[vdW-DF2] Pd3PtNi4Sn8 in I4mm: unit-cell volume (32 atoms) = 686.5 Å³
[r²SCAN+D3(BJ)] MoCl6 in P-31m, trigonal: unit-cell volume (Z = 1) = 172.0 Å³, volume per atom = 24.58 Å³
[SG4] divanadium hydride (V2H) in I41/amd, tetragonal: unit-cell volume = 224.7 Å³, number of formula units Z = 8
[PBEsol] LaFeO3 in R-3c: unit-cell volume (hexagonal axes, Z = 6) = 335.3 Å³, volume per atom = 11.18 Å³
[r²SCAN] GeIr2O6 in P-421m: unit-cell volume (72 atoms) = 734.4 Å³
[PBEsol] CeFe2Ge2 in I4/mmm, tetragonal: unit-cell volume = 157.9 Å³, number of atoms in the cell = 10, volume per atom = 15.79 Å³
[PET-OMAD-S (machine-learned potential)] Na2Zn2S3 in P21/c, monoclinic: unit-cell volume = 295.3 Å³, number of atoms in the cell = 14, volume per atom = 21.09 Å³
[r²SCAN] ZrNiGe half-Heusler: unit-cell volume (12 atoms) = 200.8 Å³